DFT results

Within DFT-r2SCAN, V<sub>2</sub>RhPd (#123) is found to have an Im ε<sub>inter</sub> at ħω = 3 eV of 20 and an Im ε<sub>inter</sub> at ħω = 5 eV of 9.0.
Within DFT-r2SCAN, CuAg<sub>2</sub>Zn (#99) is found to have an Im ε<sub>inter</sub> at ħω = 3 eV of 3.2 and an Im ε<sub>inter</sub> at ħω = 5 eV of 4.0.
Within r²SCAN+rVV10, CaYbAsBr (#160) is found to have an Im ε<sub>inter</sub> at ħω = 0.5 eV of 8.2, an Im ε<sub>inter</sub> at ħω = 0.75 eV of 5.4, an Im ε<sub>inter</sub> at ħω = 1 eV of 4.6, an Im ε<sub>inter</sub> at ħω = 1.25 eV of 2.7, an Im ε<sub>inter</sub> at ħω = 1.5 eV of 1.9 and an Im ε<sub>inter</sub> at ħω = 2 eV of 1.4.
Within DFT-r2SCAN, Zr2Ir3Pt3 (Pmmm) is found to have an Im ε<sub>inter</sub> at ħω = 3 eV of 29 and an Im ε<sub>inter</sub> at ħω = 5 eV of 12.
Within DFT-r2SCAN, MoCoP (#189) is found to have an Im ε<sub>inter</sub> at ħω = 3 eV of 18 and an Im ε<sub>inter</sub> at ħω = 5 eV of 12.
Nb<sub>2</sub>VC<sub>2</sub> (#12) was studied in DFT-r2SCAN, where its Im ε<sub>inter</sub> at ħω = 3 eV equals 17 and its Im ε<sub>inter</sub> at ħω = 5 eV equals 12.
Within DFT-r2SCAN, HfTa6Sn6 (P6/mmm) is found to have an Im ε<sub>inter</sub> at ħω = 0.5 eV of 40, an Im ε<sub>inter</sub> at ħω = 0.75 eV of 45, an Im ε<sub>inter</sub> at ħω = 1 eV of 38, an Im ε<sub>inter</sub> at ħω = 1.25 eV of 28, an Im ε<sub>inter</sub> at ħω = 1.5 eV of 30 and an Im ε<sub>inter</sub> at ħω = 2 eV of 20.
Within DFT-r2SCAN, MgNiRhGe (#216) is found to have an Im ε<sub>inter</sub> at ħω = 3 eV of 11 and an Im ε<sub>inter</sub> at ħω = 5 eV of 7.4.
Within DFT-r2SCAN, La<sub>3</sub>Ni<sub>2</sub>In<sub>4</sub> (#12) is found to have an Im ε<sub>inter</sub> at ħω = 0.5 eV of 49, an Im ε<sub>inter</sub> at ħω = 0.75 eV of 40, an Im ε<sub>inter</sub> at ħω = 1 eV of 36, an Im ε<sub>inter</sub> at ħω = 1.25 eV of 27, an Im ε<sub>inter</sub> at ħω = 1.5 eV of 23 and an Im ε<sub>inter</sub> at ħω = 2 eV of 22.
Within DFT-r2SCAN, Ni2Ge (P4/nmm) is found to have an Im ε<sub>inter</sub> at ħω = 0.5 eV of 67, an Im ε<sub>inter</sub> at ħω = 0.75 eV of 61, an Im ε<sub>inter</sub> at ħω = 1 eV of 61, an Im ε<sub>inter</sub> at ħω = 1.25 eV of 40, an Im ε<sub>inter</sub> at ħω = 1.5 eV of 25 and an Im ε<sub>inter</sub> at ħω = 2 eV of 21.
Zr<sub>4</sub>Ni<sub>3</sub>Rh (#25) was studied in DFT-r2SCAN, where its Im ε<sub>inter</sub> at ħω = 0.5 eV equals 85, its Im ε<sub>inter</sub> at ħω = 0.75 eV equals 57, its Im ε<sub>inter</sub> at ħω = 1 eV equals 42, its Im ε<sub>inter</sub> at ħω = 1.25 eV equals 31, its Im ε<sub>inter</sub> at ħω = 1.5 eV equals 28 and its Im ε<sub>inter</sub> at ħω = 2 eV equals 21.
Within DFT-r2SCAN, Y<sub>2</sub>ZnSe (#166) is found to have an Im ε<sub>inter</sub> at ħω = 3 eV of 6.6 and an Im ε<sub>inter</sub> at ħω = 5 eV of 6.0.